Simulation summary

Formula & Symmetry & Method & Result \\
\hline
Sr6Ge2N & P2_1/c, No. 14 & r2SCAN meta-GGA & conventional cell volume 581.9 Å³; number of atoms in the cell 18 \\
Cd3HfSe2Br6 & P2_1/c, No. 14 & PET-OMat-S (machine-learned potential) & conventional cell volume (24 atoms) 792.6 Å³; volume per atom 33.02 Å³ \\